Calculated properties

We ran r²SCAN on GaAuPd₄P [P4/mmm, #123] and found that its total DOS at the Fermi energy calculated with SOC is 0.30 per eV per atom.
When Tl2ScGaCl6 [R-3] is calculated with r²SCAN+rVV10, the cell volume per atom is 27.8 Å^3/atom.
We ran r²SCAN on Ga2SiSe [I-42d] and found that its axial strain ε_a (%) at a volume strain of 1% is 0.34 and its axial strain ε_c (%) at a volume strain of 1% is 0.32.
When the (010) face of NH₄BePO₄ (ammonium beryllium phosphate) [Pna2₁, #33] (H termination above O, H and N, from the bulk band edges) is calculated with r²SCAN, the VBM depth below vacuum is 6.71 eV.